Calculated properties

Within r²SCAN, the MoNb(111) surface (#221) is found to have a surface energy of 3.04 J/m².
the Zn$_2$CdO$_3$(100) surface (#119) (9.9 Å thick) was studied in vdW-DF3-opt1 (remark: doubtful: it includes the strain energy of another functional's geometry), where its surface energy equals 1.06 J/m².
Within r²SCAN, the NiAuSb(110) surface (#216) (8.5 Å thick) is found to have a surface energy of 0.92 J/m².
The (130) surface plane of Cu1 Rb1 Se4 Sm2 (No. 63) was studied in r²SCAN, where its surface energy equals 0.40 J/m².
Within PET-OMAD-S+D3(BJ) (machine-learned potential), the Al$_4$InPAs$_4$(010) surface (#8) (4.0 Å thick) is found to have a surface energy of 0.90 J/m².
Within r2SCAN+rVV10, the (100) surface of K2ReOCl5 (Pnma) (ending in half a plane of O2Cl2 over Re, 2 Cl, 2 K, Cl, 2 Cl, Cl, 2 K, 2 Cl, Re and O2Cl2) is found to have a surface energy of 0.21 J/m².
Within r²SCAN, the Ba$_4$SiGe(11$\bar{2}$0) surface (#166) (13.9 Å thick) is found to have a surface energy of 0.50 J/m².
the Heusler GaCu$_2$Sc(110) surface (#225) (6.5 Å thick) was studied in r2SCAN+SOC, where its surface energy equals 1.49 J/m².
Within r²SCAN, the NbRuLi$_2$O$_6$(201) surface (#7) (remark: may be polar) is found to have a surface energy of 1.30 J/m².
Within r²SCAN, the (31-1) surface of Ta18AgGe11 (C2) is found to have a surface energy of 1.86 J/m².
Within r²SCAN, the MoVTa(112) surface (#74) is found to have a surface energy of 3.23 J/m².
Within r²SCAN, the CuNiSc$_2$(110) surface (#221) (spin polarisation off) is found to have a surface energy of 1.39 J/m².
the ZrSb(110) surface (#198) (outermost layer Sb, subsurface ZrSb) was studied in r²SCAN, where its surface energy equals 1.18 J/m².
Within r²SCAN, the Fe$_3$Zr$_2$Ge(0001) surface (#194) is found to have a surface energy of 2.25 J/m².
Within r²SCAN, the CdMgBr$_4$(123) surface (#82) is found to have a surface energy of 0.19 J/m².
Within GGA-PBEsol, the PdAsS(001) surface (#198) (8.9 Å thick) is found to have a surface energy of 0.57 J/m².
Within r²SCAN, the TiCaO$_3$(01$\bar{1}$8) surface (#167) is found to have a surface energy of 1.23 J/m².
the Bi$_2$CoHf$_6$(10$\bar{1}$0) surface (#189) (spin polarisation off) was studied in r²SCAN, where its surface energy equals 1.33 J/m².
the Zn$_2$Pt$_2$Ti(001) surface (#12) (8.8 Å thick) was studied in HSE (remark: doubtful: it includes the strain energy of another functional's geometry), where its surface energy equals 1.37 J/m².
the ZnZr$_2$N(10$\bar{1}$0) surface (#194) was studied in r²SCAN, where its surface energy equals 1.43 J/m².
Within r²SCAN, the VNbLaBaO$_6$(2$\bar{1}$$\bar{1}$6) surface (#148) is found to have a surface energy of 1.36 J/m².
the BaH$_2$TeO$_2$F$_4$(100) surface (#31) (outermost layer H, subsurface OF) was studied in r²SCAN, where its surface energy equals 0.22 J/m².
the GaB$_3$N$_3$P(11$\bar{2}$0) surface (#156) (7.2 Å thick) was studied in WC (remark: doubtful: it includes the strain energy of another functional's geometry), where its surface energy equals -0.04 J/m².
Within r2SCAN+D3(BJ)-ATM, the HfCdF$_6$(001) surface (#225) (4.2 Å thick) is found to have a surface energy of 0.42 J/m².